Crystal & Space group & Case & Functional & Result \\
\hline
DyMgIn & P6̄2m & hole carriers & HSE & maximum power factor divided by relaxation time at room temperature 1.4 ×10¹⁰ W/(m K² s); maximum power factor divided by relaxation time at 600 K 3.7 ×10¹⁰ W/(m K² s); maximum power factor divided by relaxation time at 900 K 5.3 ×10¹⁰ W/(m K² s) \\
MoIr₂ & Pmmn & - & r²SCAN & heat of formation -0.24 eV/atom \\
BiScO₂ & R3̄m & - & r²SCAN & mass per unit volume 7.44 g/cc; ΔE vs. competing phases 137 meV/atom; atomization energy per atom 5.54 eV/atom; total density of states (TDOS) at EF 0.11 per eV per atom \\
ZnAl₂O₄ spinel & - & start: HSE06 & G0W0@HSE06 (with r²SCAN's spin-orbit coupling added) & lowest direct HSE06+G0W0 bandgap with SOC 7.59 eV; minimum direct gap minus fundamental gap (G0W0 on HSE06, with spin-orbit coupling) 0.00 eV \\
Ba4Rh & Cmmm & - & r²SCAN+rVV10 & electric field gradient Vzz at Rh -3.48 ×10²¹ V/m²; ηQ(Rh) 0.95 \\
BaRhBi & C2/m & - & r²SCAN & shear modulus 18 GPa; Young's modulus 46 GPa \\
La2Rh5Zn2Sn & P4/mbm & - & r²SCAN & interband contribution to ε2 at 3 eV 13; interband contribution to ε2 at 5 eV 10 \\
Ba₂SrC₆F₅ & P6̄m2 & compare: mixture & PBEsol against the same mixture relaxed again & PBEsol energy relative to the mixture of competing phases 44 meV/atom \\
AgCoS₂ & R3̄m & - & r²SCAN+rVV10 & magnetic moment 0.00 μB/atom \\
AlVO₄ & P1̄ & (010) surface plane, top layer O, then AlVO (out of Al₂VO₂), O and O and, on the other side, top layer O, then AlO (out of Al₂VO₂), V, O, O and O & r²SCAN & mean surface energy γ 0.78 J m⁻²; offset of occupied surface levels above the VB edge 0.45 eV; directionally averaged mean tensile surface stress f 1.1 N/m \\
CePtH & Cmcm & - & r²SCAN & Ce-site μ_spin magnitude (incl. SOC) 0.72 μB; total spin moment M_spin with spin–orbit coupling (SOC) 0.82 μB per formula unit \\
Ag₃PtF₇ & Cm & - & r²SCAN & conduction-band Fröhlich electron–phonon coupling constant 3.63; polaron binding energy for electrons 73 meV; polaron mass for electrons 1.4 m0; Fröhlich electron-phonon coupling parameter for holes 15.1; mean longitudinal optical phonon energy 19 meV \\